Computed values

At the DFT (PBEsol) level, hexagonal SrAuAs (P63/mmc) shows a unit cell volume of 144.3 Å³ and a number of formula units Z of 2.
According to r²SCAN+rVV10, SrNb2O5 (P21) has a unit cell volume (Z = 4) of 424.6 Å³.
According to DFT (PBE), hexagonal CsCu3S3 (P-62m) has a unit cell volume (Z = 1) of 231.0 Å³.
According to DFT (PBEsol), monoclinic Na2Ag2Sb4Se7S (Cm) has a unit cell volume of 753.9 Å³ and a number of formula units Z of 2.
At the GFN1-xTB (tight binding) level, orthorhombic In3Ga5As8 (Amm2) (remark: doubtful: the cell isn't fully relaxed) shows a unit cell volume of 782.7 Å³ and a number of formula units Z of 2.
According to r2SCAN meta-GGA, hexagonal Li2BeSi (P63/mmc) has a unit cell volume (Z = 2) of 111.4 Å³.
At the PET-OMat-S (machine-learned potential) level, monoclinic LiMg3Hf4Co6 (Pm) shows a unit cell volume of 223.3 Å³ and a number of formula units Z of 1.
According to DFT (PBE), FeCoB2 (Pmc21) has a unit cell volume (Z = 2) of 62.77 Å³ and a volume per atom of 7.846 Å³.